| Compound | Functional | Remark | Log10 of the doping limit per cm³ |
|---|---|---|---|
| As-doped ZnTe (10^15.8 cm⁻³) grown at 700 °C with an anion share of 0.3 | VASP (PBEsol) | in holes, at the solubility limit | 20.08 |